{"compound": "CrTi2", "space_group": "#139", "method": "r²SCAN", "colour parameter L*": 78, "CIELAB red-green coordinate a*": -1, "b*": 6, "chroma C*": 6}
{"compound": "SnSc6P2Se3", "space_group": "#12", "method": "r²SCAN", "colour parameter L*": 66, "CIELAB red-green coordinate a*": 1, "b*": 5, "chroma C*": 5}
{"compound": "SnRh2P", "space_group": "#59", "method": "r²SCAN", "colour parameter L*": 78, "CIELAB red-green coordinate a*": -2, "b*": 6, "chroma C*": 7}
{"compound": "InY6Si2Te3", "space_group": "#12", "method": "r2SCAN+rVV10", "colour parameter L*": 65, "CIELAB red-green coordinate a*": 3, "b*": 0.00, "chroma C*": 3}
{"compound": "Mn4InC2As", "space_group": "P-6m2", "method": "r²SCAN", "colour parameter L*": 78, "CIELAB red-green coordinate a*": 2, "b*": 1, "chroma C*": 2}
{"compound": "CaZn2In", "space_group": "Pmma", "method": "r²SCAN", "colour parameter L*": 85, "CIELAB red-green coordinate a*": -1, "b*": 2, "chroma C*": 2}
{"compound": "Fe7Ir", "space_group": "I4/mmm", "method": "r²SCAN", "colour parameter L*": 79, "CIELAB red-green coordinate a*": 1, "b*": 5, "chroma C*": 5}
{"compound": "Zn2Ag2CaBa", "space_group": "#164", "method": "r²SCAN", "colour parameter L*": 86, "CIELAB red-green coordinate a*": -2, "b*": -1, "chroma C*": 2}
{"compound": "Mg2NiIn3", "space_group": "Cmcm", "method": "r²SCAN", "colour parameter L*": 85, "CIELAB red-green coordinate a*": 0.00, "b*": -3, "chroma C*": 3}
{"compound": "Y6RhAl2", "space_group": "P-62m", "method": "r²SCAN", "colour parameter L*": 73, "CIELAB red-green coordinate a*": 1, "b*": -1, "chroma C*": 2}
{"compound": "Ru2ZrHf3", "space_group": "#123", "method": "r²SCAN", "colour parameter L*": 79, "CIELAB red-green coordinate a*": 1, "b*": 3, "chroma C*": 3}
{"compound": "PdNiNbTa", "space_group": "#99", "method": "r²SCAN", "colour parameter L*": 82, "CIELAB red-green coordinate a*": -4, "b*": 0.00, "chroma C*": 4}
{"compound": "Y8InSe4", "space_group": "I4/m", "method": "r2SCAN+rVV10", "colour parameter L*": 71, "CIELAB red-green coordinate a*": 2, "b*": 6, "chroma C*": 6}
{"compound": "In5CrSr", "space_group": "#123", "method": "r²SCAN", "colour parameter L*": 86, "CIELAB red-green coordinate a*": 0.00, "b*": -1, "chroma C*": 1}
{"compound": "Pd15Mg4Y", "space_group": "#123", "method": "r²SCAN", "colour parameter L*": 78, "CIELAB red-green coordinate a*": 2, "b*": -4, "chroma C*": 4}
{"compound": "AgIr3La2Ge4", "space_group": "#115", "method": "r²SCAN", "colour parameter L*": 73, "CIELAB red-green coordinate a*": 4, "b*": 7, "chroma C*": 8}